Simulation summary

* argutite (GeO2): r2SCAN+rVV10 density-of-states mass of the electrons 0.27 mₑ, density-of-states mass of the holes 1.35 mₑ, electrons' least distance to the next band, among the states near their edge 4.02 eV, electron mass in the lightest direction 0.24 mₑ, electron mass in the heaviest direction 0.30 mₑ, distance from the electrons' edge to the other spin's 0.00 eV